DFT results

Formula  Symmetry  Functional  Result
1T-tantalum diselenide  P-3m1  BEEF-vdW  cell volume (Z = 1) 71.75 Å³
face-centered cubic elemental silver  -  PBE+D2  cell volume 69.43 Å³; number of atoms in the cell 4
graphite (carbon)  P63/mmc  OFR2  cell volume (4 atoms) 35.60 Å³
Al4 As1 In1 Sb4  R3m  LDA  cell volume (hexagonal axes) 852.8 Å³; number of atoms in the cell 30; volume per atom 28.43 Å³